DFT results

Q: What does PBEsol+SOC give for iodine replacing selenium (site 3 of 3) in a sheet of PtSe₃TeV (16.7% I)?
A: The workfunction is 4.77 eV.

Task: estimate the GGA-PBEsol result for monoclinic NiPt₃Ta(001) surface (C2/c, no. 15) (4.4 Å film).
Answer: surface formation energy 2.15 J/m2

Q: What does r²SCAN give for Ba4Ga3Si5 (P3m1)?
A: The heat of formation is -0.52 eV atom⁻¹.

Q: What does r²SCAN give for tetragonal GeLi₂S₄Sr (I4̄2m, no. 121)?
A: The hydrostatic pressure coefficient of the energy gap is -21.9 meV/GPa, the calculated band gap volume deformation potential is 0.96 eV, the calculated change in the smallest direct energy gap per unit volumetric strain is 0.96 eV and the bulk modulus −V(∂P/∂V) is 43.8 GPa.